Compound; Symmetry; Method; Computed band gap [eV]
IrCuAl2; P4/mmm; LDA+SOC; 0.00
Na3InBr6; P-31c; HSE06; 4.12